CuAu-ordered Ga<sub>2</sub>AsP; r²SCAN; maximum TSM electromechanical coupling k²: 0.5 %; maximum e<sub>31</sub>,f: 0.20 C m⁻²; highest piezoelectric harvester figure of merit: 0.4 GPa